First-principles data

r2SCAN+D3(BJ) predicts that C4H6Cl10Ge4 (P-1) has a cell volume of 464.3 Å³ and a number of atoms in the cell of 24.
r2SCAN gives ZrNbMoPd (F-43m) a cell volume of 279.2 Å³ and a number of atoms in the cell of 16.
PBEsol predicts that K2PtSeS (C2/c) has a cell volume (20 atoms) of 502.1 Å³.
r2SCAN predicts that ScRhZn (Cmcm) has a cell volume (12 atoms) of 198.5 Å³.
PET-MAD-S 1.6 (machine-learned potential) gives LiPt4Au2Cd (Pmmm) a cell volume (Z = 1) of 128.2 Å³.
r2SCAN predicts that LiNdCd2 (Fm-3m) has a cell volume of 382.7 Å³ and a number of formula units Z of 4.
r2SCAN gives HgMg3Te2Se2 (Cmm2) a cell volume of 487.4 Å³ and a number of formula units Z of 2.
r2SCAN gives hexagonal ErSi2 a cell volume of 55.47 Å³ and a number of atoms in the cell of 3.
r2SCAN+rVV10 predicts that PtReSe2Te2 (Pm) has a cell volume of 139.3 Å³ and a number of atoms in the cell of 6.
r2SCAN predicts that LuCuS2 (P63mc) has a cell volume (8 atoms) of 155.5 Å³ and a volume per atom of 19.44 Å³.
PBEsol predicts that ZnSiO3 (R3c) has a cell volume (hexagonal axes) of 252.2 Å³ and a number of formula units Z of 6.
r2SCAN+rVV10 predicts that La4Bi (I4/m) has a cell volume (10 atoms) of 334.4 Å³.
OFR2 predicts that La4O (Pm-3m) has a cell volume of 135.6 Å³ and a number of formula units Z of 1.
rev-vdW-DF2 predicts that Ti3PtS8 (P-3m1) has a cell volume of 226.5 Å³ and a number of formula units Z of 1.
r2SCAN+rVV10 gives Bi5O7Br (Cmce) a cell volume (104 atoms) of 1946 Å³.
PET-OMat-S (machine-learned potential) predicts that MnPd5P (P4/mmm) has a cell volume (7 atoms) of 106.3 Å³.